Simulation summary

Formula	Space group	Method	Result
AlGaMgS4	I-4	r²SCAN	Mg-projected ⟨ωph⟩ 253 cm-1; Ga-projected ⟨ωph⟩ 182 cm-1; Al-projected ⟨ωph⟩ 337 cm-1; S-projected ⟨ωph⟩ 257 cm-1
RuFeMg2O6	R3	r2SCAN+U	Mg-projected ⟨ωph⟩ 329 cm-1; Fe-projected ⟨ωph⟩ 243 cm-1; Ru-projected ⟨ωph⟩ 264 cm-1; O-projected ⟨ωph⟩ 452 cm-1
Na2CuP	Cmcm	r²SCAN	Na-projected ⟨ωph⟩ 153 cm-1; Cu-projected ⟨ωph⟩ 143 cm-1; P-projected ⟨ωph⟩ 243 cm-1
Ir5AuS8	F-43m	r²SCAN	Au-projected ⟨ωph⟩ 69 cm-1; Ir-projected ⟨ωph⟩ 131 cm-1; S-projected ⟨ωph⟩ 312 cm-1
SmB3O6	C2/c	r²SCAN	Sm-projected ⟨ωph⟩ 137 cm-1; B-projected ⟨ωph⟩ 886 cm-1; O-projected ⟨ωph⟩ 544 cm-1
InSbO4	Cmmm	r²SCAN	In-projected ⟨ωph⟩ 181 cm-1; Sb-projected ⟨ωph⟩ 234 cm-1; O-projected ⟨ωph⟩ 461 cm-1
V2PtBaO8	P-3	r²SCAN	Ba-projected ⟨ωph⟩ 79 cm-1; Pt-projected ⟨ωph⟩ 196 cm-1; V-projected ⟨ωph⟩ 417 cm-1; O-projected ⟨ωph⟩ 451 cm-1
RhNiAg2F8	P2/m	r2SCAN+U	mean vibrational frequency 249 cm-1; TD derived from the average phonon frequency 477 K; largest gap in the vibrational density of states (VDOS) 32 cm-1; zero-point energy 46.2 meV atom⁻¹; gravimetric heat capacity at constant volume (298 K) 0.488 J/(g K)